In6IrO12 (space group R-3)
functional: DFT (r2SCAN)
volume of the conventional unit cell (hexagonal axes): 698.2 Å³
number of formula units Z: 3
volume per atom: 12.25 Å³

GaPO4 (space group I4_1)
functional: DFT (r2SCAN)
volume of the conventional unit cell (Z = 4): 336.2 Å³

Ta-V-Pd compound TaV3Pd4 (space group P-1)
functional: DFT-PBEsol
volume of the conventional unit cell: 231.1 Å³
number of formula units Z: 2

Ca-Ni-Ga compound CaNiGa (space group P4/nmm)
functional: DFT (r2SCAN)
volume of the conventional unit cell (Z = 2): 119.0 Å³